First-principles data

the R-3m PdCoO2(0001)/R-3m Bi2Te3(0001) interface was studied in r2SCAN+rVV10, where its minimum interfacial distance equals 2.46 Å.

Within r2SCAN+rVV10, the Fm-3m Al(111)/P4_2/mnm TiO2(110) interface, coincidence cell 3 is found to have a minimum interfacial distance of 1.81 Å and an interfacial dipole of -0.954 eV.